Calculated properties

r2SCAN meta-GGA run on NNbTiZr₂ (P4/mmm, no. 123) finished: imaginary dielectric function ε2 (interband only) at 3 eV = 16, imaginary dielectric function ε2 (interband only) at 5 eV = 8.9
r2SCAN meta-GGA run on Ba₂O₆YZr (Fm-3m, no. 225) finished: imaginary dielectric function ε2 (interband only) at 3 eV = 0.06, imaginary dielectric function ε2 (interband only) at 5 eV = 0.15
r2SCAN meta-GGA run on Pd4Au3 (C2/m) finished: imaginary dielectric function ε2 (interband only) at 3 eV = 11, imaginary dielectric function ε2 (interband only) at 5 eV = 5.3
r2SCAN meta-GGA run on Na₃Tl₅ (I4/mmm, no. 139) finished: imaginary dielectric function ε2 (interband only) at 0.5 eV = 99, imaginary dielectric function ε2 (interband only) at 0.75 eV = 57, imaginary dielectric function ε2 (interband only) at 1 eV = 34, imaginary dielectric function ε2 (interband only) at 1.25 eV = 23, imaginary dielectric function ε2 (interband only) at 1.5 eV = 13, imaginary dielectric function ε2 (interband only) at 2 eV = 5.7
r2SCAN+rVV10 run on GePtTe₄ (C2/m, no. 12) finished: imaginary dielectric function ε2 (interband only) at 3 eV = 11, imaginary dielectric function ε2 (interband only) at 5 eV = 6.4
r2SCAN meta-GGA run on CaCoNP (P4/nmm, no. 129) finished: imaginary dielectric function ε2 (interband only) at 0.5 eV = 6.7, imaginary dielectric function ε2 (interband only) at 0.75 eV = 7.0, imaginary dielectric function ε2 (interband only) at 1 eV = 7.2, imaginary dielectric function ε2 (interband only) at 1.25 eV = 6.4, imaginary dielectric function ε2 (interband only) at 1.5 eV = 4.3, imaginary dielectric function ε2 (interband only) at 2 eV = 3.9
r2SCAN meta-GGA run on Co₂NiRh₅ (I4/mmm, no. 139) finished: imaginary dielectric function ε2 (interband only) at 0.5 eV = 132, imaginary dielectric function ε2 (interband only) at 0.75 eV = 93, imaginary dielectric function ε2 (interband only) at 1 eV = 64, imaginary dielectric function ε2 (interband only) at 1.25 eV = 52, imaginary dielectric function ε2 (interband only) at 1.5 eV = 41, imaginary dielectric function ε2 (interband only) at 2 eV = 31
r2SCAN meta-GGA run on Sc8ZrN6 (R-3) finished: imaginary dielectric function ε2 (interband only) at 0.5 eV = 25, imaginary dielectric function ε2 (interband only) at 0.75 eV = 21, imaginary dielectric function ε2 (interband only) at 1 eV = 18, imaginary dielectric function ε2 (interband only) at 1.25 eV = 24, imaginary dielectric function ε2 (interband only) at 1.5 eV = 16, imaginary dielectric function ε2 (interband only) at 2 eV = 12
r2SCAN+rVV10 run on BiSnY (Cmcm, no. 63) finished: imaginary dielectric function ε2 (interband only) at 0.5 eV = 67, imaginary dielectric function ε2 (interband only) at 0.75 eV = 36, imaginary dielectric function ε2 (interband only) at 1 eV = 26, imaginary dielectric function ε2 (interband only) at 1.25 eV = 22, imaginary dielectric function ε2 (interband only) at 1.5 eV = 17, imaginary dielectric function ε2 (interband only) at 2 eV = 17
r2SCAN meta-GGA run on La₂MgPt₂Zn₃ (Cm, no. 8) finished: imaginary dielectric function ε2 (interband only) at 3 eV = 12, imaginary dielectric function ε2 (interband only) at 5 eV = 6.3
r2SCAN meta-GGA run on TiTa5W6 (Immm) finished: imaginary dielectric function ε2 (interband only) at 0.5 eV = 40, imaginary dielectric function ε2 (interband only) at 0.75 eV = 18, imaginary dielectric function ε2 (interband only) at 1 eV = 18, imaginary dielectric function ε2 (interband only) at 1.25 eV = 19, imaginary dielectric function ε2 (interband only) at 1.5 eV = 20, imaginary dielectric function ε2 (interband only) at 2 eV = 14
r2SCAN meta-GGA run on Zr2ZnIn3 (Cmmm) finished: imaginary dielectric function ε2 (interband only) at 0.5 eV = 30, imaginary dielectric function ε2 (interband only) at 0.75 eV = 22, imaginary dielectric function ε2 (interband only) at 1 eV = 22, imaginary dielectric function ε2 (interband only) at 1.25 eV = 23, imaginary dielectric function ε2 (interband only) at 1.5 eV = 23, imaginary dielectric function ε2 (interband only) at 2 eV = 20
r2SCAN meta-GGA run on Mg₂PdPt (Cmmm, no. 65) finished: imaginary dielectric function ε2 (interband only) at 3 eV = 8.5, imaginary dielectric function ε2 (interband only) at 5 eV = 4.5
r2SCAN meta-GGA run on SiYZn (P-6m2, no. 187) finished: imaginary dielectric function ε2 (interband only) at 0.5 eV = 0.03, imaginary dielectric function ε2 (interband only) at 0.75 eV = 1.3, imaginary dielectric function ε2 (interband only) at 1 eV = 7.7, imaginary dielectric function ε2 (interband only) at 1.25 eV = 12, imaginary dielectric function ε2 (interband only) at 1.5 eV = 15, imaginary dielectric function ε2 (interband only) at 2 eV = 12
r2SCAN+rVV10 run on SSeTa (P3m1, no. 156) finished: imaginary dielectric function ε2 (interband only) at 0.5 eV = 0.60, imaginary dielectric function ε2 (interband only) at 0.75 eV = 10, imaginary dielectric function ε2 (interband only) at 1 eV = 13, imaginary dielectric function ε2 (interband only) at 1.25 eV = 13, imaginary dielectric function ε2 (interband only) at 1.5 eV = 12, imaginary dielectric function ε2 (interband only) at 2 eV = 4.9
r2SCAN meta-GGA run on ordered Mo₃Ge₀.₇₅Si₀.₂₅ (Pmmm, no. 47) finished: imaginary dielectric function ε2 (interband only) at 0.5 eV = 81, imaginary dielectric function ε2 (interband only) at 0.75 eV = 38, imaginary dielectric function ε2 (interband only) at 1 eV = 36, imaginary dielectric function ε2 (interband only) at 1.25 eV = 26, imaginary dielectric function ε2 (interband only) at 1.5 eV = 26, imaginary dielectric function ε2 (interband only) at 2 eV = 32